Computed values

formula, space group, method, result
ScW2, P63/mmc, r²SCAN, nearest-neighbour W–W distance 2.65 Å; distance between the nearest scandium and tungsten atoms 3.10 Å
monoclinic Am4Ti4O9S4, Cm, r²SCAN, distance between the nearest titanium and oxygen atoms 1.81 Å; distance between the nearest americium and oxygen atoms 2.37 Å; distance between the nearest titanium and sulfur atoms 2.49 Å
orthorhombic ScTa2Ru2, Cmcm, r²SCAN, distance between the nearest tantalum and ruthenium atoms 2.69 Å; distance between the nearest scandium and ruthenium atoms 2.76 Å
monoclinic RbBeSbTe3, P21/m, r2SCAN+rVV10, distance between the nearest beryllium and tellurium atoms 2.46 Å; distance between the nearest antimony and tellurium atoms 2.88 Å; distance between the nearest rubidium and tellurium atoms 3.67 Å
rhombohedral NiCr3S6, R-3, r²SCAN, distance between the nearest chromium and sulfur atoms 2.35 Å; distance between the nearest nickel and sulfur atoms 2.40 Å
Sc8InS4, I4/m, r²SCAN, distance between the nearest scandium and sulfur atoms 2.49 Å; distance between the nearest scandium and indium atoms 3.16 Å
K3Zn2NiF9, P-3m1, r2SCAN+U, distance between the nearest nickel and fluorine atoms 2.01 Å; distance between the nearest zinc and fluorine atoms 2.02 Å; distance between the nearest potassium and fluorine atoms 2.85 Å
MgFe11O18, P1, r2SCAN+U, distance between the nearest iron and oxygen atoms 1.88 Å; distance between the nearest magnesium and oxygen atoms 2.00 Å
rhombohedral TlGdSe2, R-3m, r2SCAN+rVV10, distance between the nearest gadolinium and selenium atoms 2.89 Å; distance between the nearest thallium and selenium atoms 3.30 Å
CePtBi, F-43m, r2SCAN+rVV10, distance between the nearest cerium and platinum atoms 2.96 Å; distance between the nearest platinum and bismuth atoms 2.96 Å
rhombohedral RbTbTe2, R-3m, r2SCAN+rVV10, distance between the nearest terbium and tellurium atoms 3.11 Å; distance between the nearest rubidium and tellurium atoms 3.61 Å
Mg2MnF6, P-31m, r2SCAN+U, distance between the nearest magnesium and fluorine atoms 1.98 Å; distance between the nearest manganese and fluorine atoms 2.15 Å